Simulation summary

| formula | symmetry | system | lab value | functional | remark | result |
|---|---|---|---|---|---|---|
| tetragonal Y5Mg | P4/mmm | - | - | DFT (r2SCAN) | - | modulus of rigidity (G) 26.2 GPa; elastic modulus (E) 64.6 GPa; Poisson's ratio ν 0.23; density 4.12 g/cc; bulk modulus 40.6 GPa; universal anisotropy 1.5 |
| 24R-silicon carbide | - | aluminum dopant on a carbon site (AlC), site at 0 0 0.24, multiplicity 3, Wyckoff letter a | - | hybrid DFT (HSE06) | further charges may be stable | (+3/+2) CTL above the VBM 0.77 eV; (+3/+2) CTL below the CBM 1.84 eV; (+2/+1) CTL above the VBM 0.78 eV; (+2/+1) CTL below the CBM 1.82 eV; (+1/0) CTL above the VBM 1.27 eV; (+1/0) CTL below the CBM 1.34 eV |
| cubic Ni21Ga2B6 | Fm-3m | - | - | DFT (r2SCAN) | - | Ni–B nearest-neighbor distance 2.06 Å; Ni–Ga nearest-neighbor distance 2.38 Å; closest Ni–Ni contact distance 2.39 Å |
| Cu11Zn3GeS15 | Cm | - | - | DFT (r2SCAN) | - | cell volume per atom 18 Å³/atom |
| CsAg2MoCl8 | P-1 | - | - | r2SCAN+U+rVV10 | - | product of resistivity and electron mean free path along the least favourable axis 608 ×10⁻¹⁶ Ω m²; spin polarization of the current 100 % |
| Ta3SeI7 | P63mc | - | - | r2SCAN+rVV10 | - | modulus of rigidity (G) 20 GPa; elastic modulus (E) 49 GPa |
| rhombohedral samarium oxyfluoride | - | nitrogen dopant on an oxygen site (NO) | - | r2SCAN with HSE06 band edges | further charges may be stable; 4f levels left out | (+3/+2) CTL above the VBM 1.32 eV; (+3/+2) CTL below the CBM 4.92 eV; (+2/0) CTL above the VBM 1.90 eV; (+2/0) CTL below the CBM 4.34 eV; (0/-1) CTL above the VBM 2.32 eV; (0/-1) CTL below the CBM 3.92 eV |
| H-type lanthanum disilicate | P-1 | lanthanum-site vacancy (VLa), on the 2i (0.24, 0.72, 0.35) site | - | r2SCAN with HSE06 band edges | further charges may be stable | zero-phonon transition energy for electron capture by the q = -2 defect 4.74 eV; average phonon energy for electron capture in charge state -2 66 meV; luminescence band maximum for radiative capture of an electron by the defect with charge -2 3.36 eV |
| double perovskite La2MgPtO6 | - | platinum-on-lanthanum antisite (PtLa) | - | r2SCAN with HSE06 band edges | - | zero-phonon transition energy for electron capture by the q = 0 defect 2.45 eV; reorganization energy for electron capture by the q = 0 defect 1.00 eV; average phonon energy for electron capture in charge state 0 41 meV; classical barrier for nonradiative electron capture in the 0 charge state 0.52 eV; luminescence band maximum for radiative capture of an electron by the defect with charge 0 1.45 eV; photoluminescence linewidth at 300 K for recombination of a conduction-band electron with the defect in charge state 0 0.59 eV |
| orthorhombic Co4GaAl2Sn | Pmmm | - | - | hybrid DFT (HSE06) | - | electronic density of states near the Fermi level (within about 0.4 eV) 0.330 states/eV per atom; spin polarisation in the vicinity of the Fermi level -17.52 %; maximum local spin moment 1.155 μ_B |
| monoclinic Mg8Pd2Al | C2/m | - | - | DFT (r2SCAN) | - | lightness (L*) 94; redness (a*) -1; CIE b* 1; C* (CIELAB color) 1 |
| triclinic C20H28S4 | P-1 | - | - | r2SCAN+rVV10 | - | conduction-band effective mass 19° off the ac-plane normal 0.78 m0; electron effective mass at 19° from the a axis 1.9 m0 |
| triclinic Gd6FeCl10 | P-1 | - | - | r2SCAN+rVV10 | - | net spin moment 0.0 μB per atom |
| stannite copper cadmium tin sulfide | I-42m | - | band gap 1.4 eV (tetragonal) | hybrid DFT (HSE06) | - | calculated electronic band gap 1.2 eV |
| tetragonal CaY2O2(100) slab | I4/mmm | 5.8 Å thin film | - | SevenNet-0 (machine-learned potential) | - | surface formation energy 0.6 J/m² |
| tetragonal Cd2SnSiP4 | I-4 | - | - | r2SCAN+rVV10 | - | calculated electronic band gap 1.6 eV |
| monoclinic Pt2B | P21/c | - | - | DFT (r2SCAN) | - | orbital-resolved DOS at EF for Pt 5d (eV⁻¹ per Pt atom) 0.24; orbital-resolved DOS at EF for B 2p (eV⁻¹ per B atom) 0.16 |
| tetragonal TiGeSe | P4/nmm | - | - | DFT (r2SCAN) | - | g(EF) 0.24 per eV per atom |
| tetragonal Sr2MgPt3Ge4 | P-4m2 | - | - | DFT (r2SCAN) | - | interband imaginary permittivity ε″ at 3 eV 5.2; interband imaginary permittivity ε″ at 5 eV 6.5 |
| monoclinic lanthanum nickel carbide | Cc | - | - | DFT (r2SCAN) | - | interband imaginary permittivity ε″ at 0.5 eV 34; interband imaginary permittivity ε″ at 0.75 eV 25; interband imaginary permittivity ε″ at 1 eV 15; interband imaginary permittivity ε″ at 1.25 eV 10; interband imaginary permittivity ε″ at 1.5 eV 7.3; interband imaginary permittivity ε″ at 2 eV 16 |
| hexagonal TiCoIn | P-62m | - | - | DFT (r2SCAN) | - | interband imaginary permittivity ε″ at 0.5 eV 26; interband imaginary permittivity ε″ at 0.75 eV 25; interband imaginary permittivity ε″ at 1 eV 28; interband imaginary permittivity ε″ at 1.25 eV 31; interband imaginary permittivity ε″ at 1.5 eV 37; interband imaginary permittivity ε″ at 2 eV 30 |
| tetragonal La2Pd3Ga4Si | P-4m2 | - | - | DFT (r2SCAN) | - | g(EF) 0.56 per eV per atom |
| orthorhombic Ti4IrN2 | Cmcm | - | - | DFT (r2SCAN) | - | bare Drude plasma energy 3.29 eV; lowest principal unscreened plasma frequency 2.33 eV; lowest plasmon energy ħω_pl 11.78 eV; αs (opaque sample) 44 %; visible transmittance T_vis at a film thickness of 10 nm 21 %; width of the energy range where the principal components of Re ε differ in sign 0.00 eV |
| Ga2S2Se | I41md | - | - | PET-OMAD-S (machine-learned potential) | - | elastic constant C44 22.15 GPa; highest Gamma-point phonon wavenumber of the calculated cell 379.9 cm^-1; Poisson's ratio (Voigt–Reuss–Hill average) 0.207; longitudinal sound velocity vl (polycrystalline) 3.712 km/s; polycrystalline transverse sound velocity 2.256 km/s; Debye temperature ΘD from the average sound velocity 255.6 K |
| C10H16CoO10 | P-1 | - | - | r2SCAN+U+rVV10 | - | Weiss temperature -1.9 K |
| orthorhombic LaZr2Sn | Cmcm | - | - | MACE-MPA-0 (machine-learned potential) | - | frequency of the lowest Γ-point optical mode (negative values denote imaginary frequencies) 48.96 cm^-1 |
| orthorhombic ZrTa2C2 | Immm | - | - | r2SCAN+rVV10 | - | modulus of rigidity (G) 145 GPa; elastic modulus (E) 358 GPa |
| tetragonal GdNbRu2 | P4/mmm | - | - | DFT (r2SCAN) | - | cell volume per atom 18 Å³/atom |
| trigonal BaPdIrO6 | P312 | - | - | r2SCAN and HSE06 | signs depend on the cell's orientation | piezoelectric charge constant (d14) -6.2 pC/N; piezoelectric charge constant (d22) -3.2 pC/N |
| rhombohedral Ni2Fe2Co3 | R3m | - | - | MEAM (force field) | - | frequency of the lowest Γ-point optical mode (negative values denote imaginary frequencies) 63.62 cm^-1 |
| Ba3CaFe2O9 | P-3m1 | Ni substituting for Fe, 1 in 6 | - | DFT (r2SCAN) | doubtful | calculated widest band gap in the vicinity of the Fermi level 0.917 eV |
| Pd2ZrSi | Cmcm | - | - | DFT (r2SCAN) | - | volume-specific absorption cross-section σ_abs/V of a small sphere in H₂O (400–700 nm) 14 μm²/μm³; volume-specific absorption cross-section σ_abs/V of a small sphere in H₂O (700–1350 nm) 4.8 μm²/μm³ |